crystal, space group, theory, remark, result
rock salt MnO, -, r²SCAN, -, volume of the conventional unit cell (Z = 4) 86.00 Å³
AlB2-type MnB₂, -, SCAN, not the ground state, volume of the conventional unit cell (Z = 1) 23.41 Å³; volume per atom 7.802 Å³
Si₂CO₆, C2, SevenNet-l3i5 (machine-learned potential), -, unit-cell volume (Z = 2) 193.8 Å³
Sr3VN3, Cmcm, r²SCAN, -, cell volume 525.3 Å³; number of formula units Z 4
PbSi₄C₅, R3m, GFN1-xTB (tight binding), -, "unit cell volume (hexagonal axes, Z = 3) 370.1 Å³"
Ca₃SnSe₄, P2/c, r²SCAN, -, volume of the conventional unit cell 426.9 Å³; number of formula units Z 2
LiCa₃N, Pm3̄m, r2SCAN+rVV10, -, volume of the conventional unit cell (5 atoms) 122.8 Å³
Ta7Pt6, R-3m, EAM (force field), -, "volume of the conventional unit cell (hexagonal axes, 39 atoms) 676.0 Å³; volume per atom 17.33 Å³"
In₅N₂PAs₂, R3m, r²SCAN, -, unit cell volume (hexagonal axes) 670.7 Å³; number of formula units Z 3; volume per atom 22.36 Å³
CoPdSi, P6₃/mmc, LDA, -, unit cell volume (6 atoms) 70.56 Å³; volume per atom 11.76 Å³
Ti₅MoSb₂, P4̄m2, HSE, -, cell volume 136.4 Å³; number of formula units Z 1
YNi3P2, C2/m, r²SCAN, -, volume of the unit cell (Z = 6) 479.5 Å³
Zn2Hf2GeO8, C2/m, GGA-PBEsol, -, unit cell volume (26 atoms) 310.2 Å³
Tl₂MnO₃, Pnma, PBE+U, -, cell volume V (24 atoms) 386.6 Å³; volume per atom 16.11 Å³
CsCl-type LuZn, -, r²SCAN, -, unit cell volume (2 atoms) 41.72 Å³
KRbCaZn2Se4, Cm, r²SCAN, -, conventional cell volume (18 atoms) 495.8 Å³
YAu₄In, Cmmm, r²SCAN, -, cell volume 237.2 Å³; number of formula units Z 2
HgZn₃Te₄, I4̄2m, r2SCAN+rVV10, -, volume of the unit cell 473.4 Å³; number of formula units Z 2; volume per atom 29.59 Å³
D022 TiAl₃, -, r²SCAN, -, cell volume V 125.0 Å³; number of atoms in the cell 8; volume per atom 15.62 Å³
tetragonal YOCl, -, MACE-MPA-0 (machine-learned potential), -, cell volume V (6 atoms) 101.3 Å³
CuHf4S8, F-43m, r2SCAN+rVV10, -, volume of the conventional unit cell 1084 Å³; number of formula units Z 4
K₂Be₂O₃, I2₁3, r2SCAN+rVV10, -, unit cell volume 418.9 Å³; number of formula units Z 4
Cd₂MgSe₃, P3m1, GGA-PBE, -, unit cell volume 171.6 Å³; number of formula units Z 1
K2HfTiO5, Cmc21, r²SCAN, -, unit-cell volume (Z = 4) 544.7 Å³